Simulation summary

| Formula | Symmetry | Functional | Remark | Result |
|---|---|---|---|---|
| Ga2La5Sb | I4/mcm | r2SCAN | - | total magnetic moment per formula unit 0.36 μB |
| Cl7SeV3 | Cm | r2SCAN+U+rVV10 | - | magnetic moment 0.00 μB/formula unit |
| Ca2Co2N3 | C2/m | PBEsol | doubtful; another spin order may be lower | net magnetic moment 1.10 μB per formula unit |
| MnPt9Ta2 | P4/mmm | AM05 | other calculations of this phase find no net moment | net magnetic moment 4.94 μB/formula unit |